First-principles data

DFT (r2SCAN) gives Pd2AgH2 (I4/mmm) a total magnetic moment of 0.00 μB per formula unit.
r²SCAN+rVV10 predicts that MgCd<sub>2</sub>S<sub>3</sub> (No. 71) has a total magnetic moment of 0.00 μB per formula unit.
hybrid DFT (HSE06) gives Hf2IrCo3 (R-3m) a total magnetic moment of 4.62 μB per formula unit.
optB86b-vdW predicts that CuHg(SeO3)2 (P21/c) (remark: in its own antiferromagnetic order) has a total magnetic moment of 0.00 μB per formula unit.
r²SCAN0 predicts that NaEr(SO4)2 (P21/m) (remark: 4f moments left out) has a total magnetic moment of 0.00 μB per formula unit.
DFT (r2SCAN) gives Mn3Co (Immm) (remark: other calculations of this phase find no net moment) a total magnetic moment of 12.51 μB per formula unit.
DFT-PBE gives LaFe<sub>3</sub>P (No. 129) a total magnetic moment of 0.00 μB per formula unit.
DFT (r2SCAN) predicts that Li3Pt4Ge (R-3m) has a total magnetic moment of 0.00 μB per formula unit.
r²SCAN+U+rVV10 gives Cu<sub>2</sub>V<sub>2</sub>O<sub>7</sub> (No. 63) a total magnetic moment of 0.00 μB per formula unit.
DFT (r2SCAN) predicts that RbTl<sub>4</sub>Br<sub>5</sub> (No. 12) has a total magnetic moment of 0.00 μB per formula unit.
DFT (r2SCAN) gives cubic perovskite BaZrO<sub>3</sub> a total magnetic moment of 0.00 μB per formula unit.
DFT (r2SCAN) predicts that Cd<sub>2</sub>ZnSe<sub>3</sub> (No. 44) has a total magnetic moment of 0.00 μB per formula unit.
DFT (r2SCAN) predicts that YHf<sub>4</sub>N<sub>5</sub> (No. 87) has a total magnetic moment of 0.00 μB per formula unit.
r²SCAN+rVV10 predicts that SrAgSeF (No. 129) has a total magnetic moment of 0.00 μB per formula unit.
DFT (r2SCAN) predicts that TaTiCrRu (No. 99) has a total magnetic moment of 0.76 μB per formula unit.
DFT-PBEsol gives Ni<sub>9</sub>InSn<sub>2</sub> (No. 123) a total magnetic moment of 0.51 μB per formula unit.
DFT (r2SCAN) predicts that YCuS<sub>2</sub> (No. 194) has a total magnetic moment of 0.00 μB per formula unit.
r²SCAN+rVV10 predicts that NaCrIBr<sub>2</sub> (No. 62) has a total magnetic moment of 4.0 μB per formula unit.
DFT-PBEsol predicts that PuZn2 (Fd-3m) (remark: other calculations of this phase find no net moment) has a total magnetic moment of 5.39 μB per formula unit.
DFT (r2SCAN) predicts that LiRhPtAs (No. 129) has a total magnetic moment of 0.00 μB per formula unit.
DFT-PBE gives HfFe<sub>4</sub>As<sub>2</sub> (No. 136) a total magnetic moment of 6.63 μB per formula unit.
DFT-PBE predicts that CoNiB (Fmmm) (remark: other calculations of this phase find no net moment) has a total magnetic moment of 0.67 μB per formula unit.
DFT (r2SCAN) predicts that CaU3O10 (P-1) has a total magnetic moment of 0.00 μB per formula unit.
DFT (r2SCAN) gives Li<sub>2</sub>UV<sub>2</sub>Se<sub>6</sub> (No. 12) a total magnetic moment of 6.00 μB per formula unit.
DFT (r2SCAN) gives Ca<sub>3</sub>YTiNb<sub>3</sub>O<sub>12</sub> (No. 7) a total magnetic moment of 0.00 μB per formula unit.
SCAN+rVV10 predicts that C<sub>10</sub>H<sub>24</sub>Cu<sub>2</sub>N<sub>4</sub>O<sub>8</sub> (No. 2) (remark: not the ground state) has a total magnetic moment of 2.00 μB per formula unit.
DFT (r2SCAN) gives BaPbHfTiS<sub>6</sub> (No. 11) a total magnetic moment of 0.00 μB per formula unit.
DFT (r2SCAN) gives Ni<sub>4</sub>Al<sub>5</sub>Si (No. 156) a total magnetic moment of 0.00 μB per formula unit.
DFT (r2SCAN) predicts that Zr<sub>3</sub>NbBe<sub>2</sub>B<sub>6</sub> (No. 191) has a total magnetic moment of 0.00 μB per formula unit.
DFT (r2SCAN) gives Sc<sub>7</sub>Ru<sub>2</sub>Se<sub>2</sub> (No. 44) a total magnetic moment of 0.50 μB per formula unit.
DFT (r2SCAN) gives LuScSiO<sub>5</sub> (No. 15) a total magnetic moment of 0.00 μB per formula unit.
DFT (r2SCAN) gives MnIn (No. 221) (remark: not the ground state) a total magnetic moment of 0.00 μB per formula unit.